DFT results

With r²SCAN, we obtain for CoCrGe [#62] a formation energy from the elements of -0.12 eV atom⁻¹.